According to r2SCAN, RuWTiC (space group P-6m2, no. 187) has a density ρ of 11.34 g/cm^3, a mean nearest-neighbour distance of 2.256 Å, a length of lattice vector a of 2.959 Å, a unit cell dimension c of 13.32 Å and a mean Ti-site bond distance (CN = 3) of 2.103 Å.

According to r2SCAN+rVV10, LiSbS2 (space group Fdd2) has a density ρ of 3.90 g/cm^3 and an E_coh of 3.42 eV atom⁻¹.

At the SevenNet-0+D3(BJ) (machine-learned potential) level, a 2D form of m-gallium telluride (1-layer slab) shows a cleaving energy of 0.31 J m⁻².

At the LDA level, Ir2CS (space group P6_3/mmc, no. 194) shows a calculated bandgap energy of 0.00 eV.

At the r2SCANh level, Ag3SrO4 (space group Pm-3n, no. 223) shows a volume per atom of 13.8 Å³ per atom.

According to r2SCAN, nickel subsulfide (space group R32, no. 155) has a density ρ of 6.07 g/cm^3, an E_coh of 4.41 eV atom⁻¹ and a density of states at the Fermi level of 0.404 per eV per atom. In experiments on Ni3S2 (R32), the density is 5.867 g/cm³ (rhombohedral, 300 K) and the cohesive energy is 4.3 eV per atom.

According to PBE, Rh15Sm2 (space group R-3m, no. 166) has a shear modulus μ of 89 GPa and an elastic modulus of 232 GPa.

At the phonons alone in PBEsol, with the spins held in order, at 300 K level, CoFeB (space group Fmmm, no. 69) shows a resistivity due to electron-phonon scattering at 300 K of 16.13 μΩ cm and a phonon-limited electron mean free path at 300 K of 8.0 nm.